BaSr3W4O4N8 (001) surface (P1) by DFT-r2SCAN (remark: may be polar) → surface energy σ 3.0 J/m^2
Ca2Eu(BO3)2 (11-1) surface (C2/c) by DFT-r2SCAN → surface energy σ 0.8 J/m^2
CdSn2As2 (11-20) surface (R-3m), 6.1 Å slab by optB88-vdW (remark: doubtful: it includes the strain energy of another functional's geometry) → surface energy σ 0.7 J/m^2
Ag5SbS4 (001) surface (Cc) by DFT-r2SCAN → surface energy σ 0.3 J/m^2
Th2Cu2Sn (111) surface (Cmmm) by DFT-r2SCAN → surface energy σ 1.2 J/m^2
LaSb3O9 (110) surface (Cmcm), top layer a half-occupied layer of O, then a half-occupied layer of Sb, a half-occupied layer of O and 2 O by DFT-r2SCAN → surface energy σ 1.4 J/m^2
Sc3Ag4Al4 (101) surface (Immm) by DFT-r2SCAN → surface energy σ 1.3 J/m^2
Ti6C3O2 (131) surface (C2/m) by DFT-r2SCAN → surface energy σ 1.8 J/m^2
ZrZn3 (P63/mmc), (0001) surface by DFT-r2SCAN → surface energy σ 1.6 J/m^2
AgAsSe3F6 (111) surface (C2/m) by r²SCAN+rVV10 → surface energy σ 0.3 J/m^2
Ce2Rh4Pt2B (I4/mmm), (103) surface by DFT-r2SCAN → surface energy σ 1.9 J/m^2
CoPd2 (110) surface (Immm), 10.9 Å slab by rMS-RPBEl (remark: doubtful: it includes the strain energy of another functional's geometry) → surface energy σ 1.5 J/m^2
B1 barium telluride (100) surface by DFT-r2SCAN → surface energy σ 0.3 J/m^2
L21 Fe2VSi (110) surface by DFT-r2SCAN → surface energy σ 2.4 J/m^2
Co4Pd (10-11) surface (R-3m), 6.6 Å slab by SevenNet-l3i5 (machine-learned potential) → surface energy σ 2.1 J/m^2
Sc3Cu2Ga (11-20) surface (P-3m1) by DFT-r2SCAN → surface energy σ 1.4 J/m^2
RuP3O9 (01-1) surface (P-1), top layer O, then P by DFT-r2SCAN → surface energy σ 0.8 J/m^2
double perovskite Sr2ScNbO6 (11-2) surface (P2_1/c) by DFT-r2SCAN → surface energy σ 1.4 J/m^2
ScZr2Si2 (310) surface (P4/mbm) by r²SCAN+rVV10 → surface energy σ 2.0 J/m^2
Ti4Fe (100) surface (I4/m), 10.6 Å slab by r²SCAN+rVV10 → surface energy σ 2.7 J/m^2
SrGaTaO5 (110) surface (C2/c), 10.4 Å slab by SCAN+rVV10 (remark: doubtful: it includes the strain energy of another functional's geometry) → surface energy σ 1.1 J/m^2
Fe2Pt2Ni3 (101) surface (I4/mmm), 7.8 Å slab by PET-OMat-S (machine-learned potential) → surface energy σ 2.2 J/m^2
Ca2NbO4 (111) surface (Pbam) by DFT-r2SCAN → surface energy σ 1.0 J/m^2
Ba2LuOsO6 (Fm-3m), (210) surface by DFT-r2SCAN → surface energy σ 1.5 J/m^2
PdSeO4 (C2/c), (021) surface, ending in O over half a plane of Pd and Se by DFT-r2SCAN → surface energy σ 0.5 J/m^2
LaScGaN3 (010) surface (Cc) by DFT-r2SCAN → surface energy σ 1.2 J/m^2
K2HgCdF6 (110) surface (P2_1/c) by r²SCAN+rVV10 → surface energy σ 0.5 J/m^2
Sr2As (101) surface (I4/mmm), top layer a half-occupied layer of Sr, then Sr and As by r²SCAN+rVV10 → surface energy σ 0.5 J/m^2
MgHfPt2Sb2 (110) surface (I-42d), 4.5 Å slab by HISS (remark: doubtful: it includes the strain energy of another functional's geometry) → surface energy σ 1.3 J/m^2
WC-type molybdenum monocarbide (10-10) surface by DFT-r2SCAN → surface energy σ 3.1 J/m^2
SrPtIn4 (Cmcm), (010) surface, ending in half a plane of In over In by DFT-r2SCAN → surface energy σ 0.8 J/m^2
HfPt2 (211) surface (Fm-3m) by DFT-r2SCAN (remark: perhaps lowered by a distortion) → surface energy σ 1.2 J/m^2